First-principles data

Q: What does PBEsol+DMFT give for SrMn₂C₂ (I4/mmm)?
A: The Sommerfeld coefficient γ is 26.070 mJ/(mol K²).

Q: What does PBEsol+DMFT give for the (100) face of ZrCo₂As₂ (P4/nmm) (4.0 Å film)?
A: The Sommerfeld coefficient γ is 6.320 mJ/(mol K²).

Q: What does PBEsol+DMFT give for NbVN₂ (Pmm2) (2 + 2 superlattice)?
A: The Sommerfeld coefficient γ is 2.064 mJ/(mol K²).

Task: estimate the PBEsol+DMFT result for V₂MoAl (P4₂/mmc).
Answer: Sommerfeld coefficient γ 19.376 mJ/(mol K²)

Task: estimate the PBEsol+DMFT result for TiGe (P2₁3).
Answer: Sommerfeld coefficient γ 5.822 mJ/(mol K²)

Task: estimate the PBEsol+DMFT result for NbMoSnC (P3̄m1).
Answer: Sommerfeld coefficient γ 5.960 mJ/(mol K²)

Q: What does PBEsol+DMFT give for Zr₃Ti₂Ag (P4/mmm)?
A: The Sommerfeld coefficient γ is 20.820 mJ/(mol K²).

Task: estimate the PBEsol+DMFT result for HfZrVTe4Se2 (P1).
Answer: Sommerfeld coefficient γ 57.015 mJ/(mol K²)

Q: What does PBEsol+DMFT give for Ca₃ZrTiRuO₉ (Amm2)?
A: The Sommerfeld coefficient γ is 45.73 mJ/(mol K²).

Q: What does PBEsol+DMFT give for Pd7Au (Fm-3m)?
A: The Sommerfeld coefficient γ is 42.096 mJ/(mol K²).

Q: What does PBEsol+DMFT give for the (001) face of CoNi (C2/m) (15.1 Å film)?
A: The Sommerfeld coefficient γ is 49.12 mJ/(mol K²).

Task: estimate the PBEsol+DMFT result for Z phase (TaCrN).
Answer: Sommerfeld coefficient γ 2.862 mJ/(mol K²)

Task: estimate the PBEsol+DMFT result for Y₅NiSe₄ (I4/m) (+1.6% biaxial strain in the (001) plane).
Answer: Sommerfeld coefficient γ 17.63 mJ/(mol K²)

Q: What does PBEsol+DMFT give for NbMo₂ (P3̄m1)?
A: The Sommerfeld coefficient γ is 4.365 mJ/(mol K²).

Q: What does PBEsol+DMFT give for Co4CuNiAl2 (Cmmm)?
A: The Sommerfeld coefficient γ is 78.488 mJ/(mol K²).

Q: What does PBEsol+DMFT give for Hf₂ZrRh (P4/mmm)?
A: The Sommerfeld coefficient γ is 9.268 mJ/(mol K²).